First-principles data

## K2Mn4FeAlO12 (C2/m), temperature: 300
Boltzmann equation in r2SCAN+U results
mode-averaged phonon linewidth normalized by frequency at 300 K in r2SCAN with a Hubbard U correction: 1.1 %
off-diagonal share of the phonon thermal conductivity at 300 K in an r2SCAN+U BTE calculation: 3.29 %